Simulation summary

1. cobalt sulfoantimonide (CoSbS) (P2_13, cubic): r2SCAN meta-GGA constant-volume heat capacity at 50 K 11.1 J/(mol K), constant-volume heat capacity at 100 K 34.8 J/(mol K), constant-volume heat capacity at 200 K 59.4 J/(mol K), constant-volume heat capacity at 298 K 67.2 J/(mol K), constant-volume heat capacity at 600 K 72.9 J/(mol K), constant-volume heat capacity at 1000 K 74.1 J/(mol K)
2. amorphous W50B40Ir10: r2SCAN meta-GGA (remark: a learned potential made the glass) electronic DOS g(EF) 0.41 per eV per atom, band-structure Sommerfeld coefficient γ_band 1.18 ×10⁻⁴ k_B/K per atom
3. NiGa2TeO6 (C2/c): r2SCAN+U S_vib(50 K) 12 J/(mol K), S_vib(100 K) 47 J/(mol K), S_vib(200 K) 127 J/(mol K), S_vib(298 K) 195 J/(mol K), S_vib(600 K) 345 J/(mol K), S_vib(1000 K) 466 J/(mol K)
4. Sc4TiSb5 (I4/mmm): r2SCAN meta-GGA E_hull 48 meV per atom, atomization energy per atom 4.31 eV per atom, electronic DOS g(EF) 0.39 per eV per atom, unrenormalised electronic heat capacity coefficient 9.2 mJ/(mol K²), volumetric mass density 5.63 g/cm^3, energy of formation including the spin-orbit interaction -0.962 eV per atom
5. GaMoNi2 (P4/mmm, tetragonal): r2SCAN meta-GGA E_hull 81 meV per atom, atomization energy per atom 4.61 eV per atom, electronic DOS g(EF) 0.80 per eV per atom, unrenormalised electronic heat capacity coefficient 7.56 mJ/(mol K²), volumetric mass density 9.50 g/cm^3
6. SnMgO2F2 (Pmma, orthorhombic), element: Sn: PBEsol, harmonic ω_upper/ω_lower for the first phonon band gap (PBEsol, 1 if none) 1, phonon zero-point energy (ZPE) with the PBEsol functional 62.4 meV per atom, phonon entropy at 298 K calculated with the PBEsol functional 117.6 J/(mol K), mean vibration frequency ⟨ω⟩ of tin atoms with the PBEsol functional 209 cm-1, mean force constant of Sn (PBEsol) 420 N/m, one-dimensional root mean square displacement of tin atoms at 0 K (PBEsol) 0.0303 angstrom
7. Ni2W (Immm, orthorhombic), biaxially strained by -2% in the (001) plane: PBEsol+DMFT coefficient of the T-linear term in the electronic heat capacity 4.329 mJ/(mol K²)
8. cubic perovskite CuLaO3: PBEsol+DMFT coefficient of the T-linear term in the electronic heat capacity 3.365 mJ/(mol K²)
9. disodium diselenide (Na2Se2) (P6_3/mmc, hexagonal): r2SCAN+rVV10 S_vib(50 K) 22.8 J/(mol K), S_vib(100 K) 62.0 J/(mol K), S_vib(200 K) 120.0 J/(mol K), S_vib(298 K) 157.6 J/(mol K), S_vib(600 K) 225.6 J/(mol K), S_vib(1000 K) 276.4 J/(mol K); vs measured: NaSe (P-62m): standard entropy = 62.8 J/(mol K) (298 K)
10. Sc3Rh2In3 (P-62m): PBEsol+DMFT coefficient of the T-linear term in the electronic heat capacity 16.352 mJ/(mol K²)
11. Ni6RhCu (Fmmm): r2SCAN meta-GGA E_hull 29 meV per atom, atomization energy per atom 4.63 eV per atom, electronic DOS g(EF) 1.07 per eV per atom, unrenormalised electronic heat capacity coefficient 20.08 mJ/(mol K²), volumetric mass density 9.67 g/cm^3
12. Ag2PdLa6 (Amm2, orthorhombic): r2SCAN meta-GGA E_hull 37 meV per atom, atomization energy per atom 4.00 eV per atom, electronic DOS g(EF) 0.92 per eV per atom, unrenormalised electronic heat capacity coefficient 19.62 mJ/(mol K²), volumetric mass density 6.98 g/cm^3
13. AgYbSe2 (P2_12_12_1, orthorhombic): r2SCAN+rVV10 E_hull 21 meV per atom, atomization energy per atom 3.94 eV per atom, electronic DOS g(EF) 0.62 per eV per atom, unrenormalised electronic heat capacity coefficient 5.88 mJ/(mol K²), volumetric mass density 7.62 g/cm^3, energy of formation including the spin-orbit interaction -1.255 eV per atom; vs measured: density = 7.64 g/cm³ (orthorhombic, AgErSe2 type, X-ray density)
14. half-Heusler NiLuSb (F-43m, cubic): DFT (PBEsol) lowest zone-centre optic mode frequency (negative when imaginary) 161.4 cm-1, isotropically averaged linear thermal expansion coefficient (TEC) at 300 K 10.26 ppm/°C, Grüneisen coefficient at a temperature of 300 K 1.645, constant-pressure heat capacity at 300 K 72.66 J/(mol K), entropy S at T = 298.15 K 107.04 J/(mol K)
15. B2 PdIn: DFT (PBEsol) isotropically averaged linear thermal expansion coefficient (TEC) at 300 K 17.50 ppm/°C, Grüneisen coefficient at a temperature of 300 K 3.005, constant-pressure heat capacity at 300 K 51.46 J/(mol K), entropy S at T = 298.15 K 88.06 J/(mol K)
16. BaSbBr (P2_1/m, monoclinic): r2SCAN+rVV10 S_vib(50 K) 24.6 J/(mol K), S_vib(100 K) 62.4 J/(mol K), S_vib(200 K) 110.1 J/(mol K), S_vib(298 K) 139.2 J/(mol K), S_vib(600 K) 191.1 J/(mol K), S_vib(1000 K) 229.2 J/(mol K)